NiPS3 in C2/m was studied in r2SCAN+rVV10, where its principal component of the electric field gradient at the nickel site equals 0.43 ×10²¹ V/m², its Ni quadrupolar asymmetry parameter η_Q equals 1, its modulus of the nickel nuclear quadrupole coupling e²Qq/h equals 1.70 MHz, its highest nuclear quadrupole resonance frequency of nickel equals 0.980 MHz, its principal component of the electric field gradient at the phosphorus site equals -1.33 ×10²¹ V/m² and its P quadrupolar asymmetry parameter η_Q equals 0.12.